When rhombohedral NaYO2 (#166) is calculated with r2SCAN shifted to the HSE06 gap, the long-wavelength limit of the optical refractive index n∞ is 1.81, the clamped-ion dielectric permittivity ε(∞) is 3.26, the refractive index at 589 nm is 1.83, the long-wavelength Δn is 0.087, the optical anisotropy Δn (589 nm) is 0.093 and the constringence is 41. We ran DFT-HSE06 on monoclinic Mg2SiGeO6 (#12) and found that its calculated bandgap energy is 5.64 eV. We ran SevenNet-l3i5 (machine-learned potential) on hexagonal Ca3Ta2O3S4 (#173) and found that its bulk modulus K is 53 GPa. We ran DFT-r2SCAN on Ti3Bi2 (R-3m) and found that its bare plasma frequency ωpl is 1.91 eV, its rms Fermi velocity ⟨v_F²⟩^(1/2) is 2.46 ×10⁵ m/s, its ρ0 × λ is 35.1 ×10⁻¹⁶ Ω m², its ħω_p,min is 1.35 eV, its maximum plasma frequency is 2.14 eV and its resistivity scaling figure of merit ρλ for the best axis is 28.8 ×10⁻¹⁶ Ω m². We ran r2SCAN with spin–orbit coupling on tetragonal NiPdPtCu (#99) and found that its orbital moment of Ni for c-axis magnetisation is 0.051 Bohr magnetons and its orbital moment of Cu for c-axis magnetisation is -0.003 Bohr magnetons. We ran DFT-r2SCAN on CaAu4Ga2Sn (R-3m) and found that its partial DOS of Ca 3d states at EF per eV and Ca atom is 0.23, its partial DOS of Au 5d states at EF per eV and Au atom is 0.067, its partial DOS of Ga 4s states at EF per eV and Ga atom is 0.068, its partial DOS of Ga 4p states at EF per eV and Ga atom is 0.41, its partial DOS of Sn 5s states at EF per eV and Sn atom is 0.051 and its partial DOS of Sn 5p states at EF per eV and Sn atom is 0.38. We ran DFT-r2SCAN on orthorhombic Ti3SnC(010) (#63) (Sn-terminated, with 2 Ti beneath) and found that its electron work function is 4.71 eV. When trigonal SnSiGe2 (#156) (+2% biaxial strain in the (0001) plane) is calculated with DFT-HSE06, the calculated bandgap energy is 0.00 eV. When rhombohedral CaPd4O8 (#166) (on the lattice of CaNi4O8) is calculated with PBEsol+DMFT, the largest local d moment surviving at long times in the paramagnet is 1.281 Bohr magnetons and the maximum equal-time d-shell moment is 1.455 Bohr magnetons. When orthorhombic HgCd3O4 (#31) (at 300 K) is calculated with DFT-r2SCAN, the 50% thermal conductivity accumulation frequency is 65 cm⁻¹ and the 90% thermal conductivity accumulation frequency is 150 cm⁻¹. When monoclinic CsAlP2Se4S3 (#5) is calculated with r2SCAN+rVV10, the electron effective mass is 1.60 m₀. When trigonal LaMgPd2Ge2 (#164) is calculated with DFT-r2SCAN, the main component Vzz of the EFG tensor at Ge is 3.17 ×10²¹ V/m², the Ge-site field-gradient asymmetry parameter is 0.00, the modulus of the germanium nuclear quadrupole coupling e²Qq/h is 15.0 MHz and the highest nuclear quadrupole resonance frequency of germanium is 2.51 MHz.